Simulation summary

DFT-r2SCAN gives Co<sub>2</sub>BaGeP [I4mm] a mean net atomic charge of Ba from Bader analysis of 1.26 e, a mean net atomic charge of Co from Bader analysis of -0.01 e, a mean net atomic charge of Ge from Bader analysis of -0.45 e and a mean net atomic charge of P from Bader analysis of -0.79 e.

DFT-r2SCAN gives NbHfGe<sub>2</sub>Sb<sub>2</sub> [P4mm] a mean net atomic charge of Hf from Bader analysis of 1.49 e, a mean net atomic charge of Nb from Bader analysis of 1.00 e, a mean net atomic charge of Ge from Bader analysis of -0.55 e and a mean net atomic charge of Sb from Bader analysis of -0.70 e.